- RhMn₃Se₈ in #164: r2SCAN magnetic moment per atom 0.70 μ_B/atom
- BaSrCa₂Ni in #123: r2SCAN magnetic moment per atom 0.10 μ_B/atom
- NaBaFe₄As₄ in #65: r2SCAN magnetic moment per atom 0.00 μ_B/atom
- Ba₃SnTe₅ in #140: r2SCAN+rVV10 magnetic moment per atom 0.00 μ_B/atom
- Y₇Ag₃ in #186: r2SCAN magnetic moment per atom 0.22 μ_B/atom
- YPtCrO₅ in #19: r2SCAN+U magnetic moment per atom 0.00 μ_B/atom
- Gd₂O₂(CO₃) in #63: r2SCAN magnetic moment per atom 0.00 μ_B/atom
- Y₄Zr₃O₁₂ in #12: r2SCAN magnetic moment per atom 0.00 μ_B/atom
- Y₂Mn₁₂P₇ in #174: r2SCAN magnetic moment per atom 0.00 μ_B/atom
- Li₃MnNb₄O₁₂ in #1: r2SCAN magnetic moment per atom 0.20 μ_B/atom
- Cr₂(OH)₃Cl₃ in #43: r2SCAN+U (remark: the magnetic order is undecided) magnetic moment per atom 0.55 μ_B/atom
- TaNbVRu in #216: r2SCAN magnetic moment per atom 0.19 μ_B/atom
- Na₂TiV₂Se₆ in #2: r2SCAN magnetic moment per atom 0.36 μ_B/atom
- Ba3CdTc2O9 in P-3m1: r2SCAN magnetic moment per atom 0.00 μ_B/atom
- Pb₄Fe₃O₈Cl in #123, pressure: 12 GPa: mBEEF magnetic moment per atom 0.75 μ_B/atom
- Zr6Ir7Al16 in Fm-3m: r2SCAN magnetic moment per atom 0.00 μ_B/atom
- TaMoS₃Te in #156, (0001) biaxial strain, ε = -2%: OFR2 magnetic moment per atom 0.14 μ_B/atom
- CoMnTe2 in P-4m2: r2SCAN+rVV10 magnetic moment per atom 0.00 μ_B/atom
- V₂CrPd₈ in #12: r2SCAN magnetic moment per atom 0.02 μ_B/atom
- half-Heusler ScAuSn in #216: r2SCAN magnetic moment per atom 0.00 μ_B/atom
- Co2PtPd in P4/mmm: r2SCAN+rVV10 magnetic moment per atom 1.25 μ_B/atom
- Cu₄O₃ in #141: optB86b-vdW (remark: in its own antiferromagnetic order) magnetic moment per atom 0.00 μ_B/atom
- Mn₅Co₆Al in #65: r2SCAN magnetic moment per atom 1.67 μ_B/atom
- SnGeN₂ in #122: HSE06+D3 magnetic moment per atom 0.00 μ_B/atom
- CeAgAuGa₂ in #129: r2SCAN magnetic moment per atom 0.22 μ_B/atom
- NpBr₃ in #176: r2SCAN+rVV10 magnetic moment per atom 0.00 μ_B/atom
- MoWOF8 in Cm: HSE06 magnetic moment per atom 0.18 μ_B/atom
- Cu₂TaF₈ in #164: r2SCAN magnetic moment per atom 0.09 μ_B/atom
- HfTaNb₁₄ in #65: r2SCAN magnetic moment per atom 0.00 μ_B/atom
- UGeMoO₆ in #102: r2SCAN+U magnetic moment per atom 0.44 μ_B/atom
- Mn₂Fe₃Pt₂Co in #25: PBEsol (remark: doubtful) magnetic moment per atom 2.19 μ_B/atom
- BaRh(PO₄)₂ in #12: r2SCAN magnetic moment per atom 0.08 μ_B/atom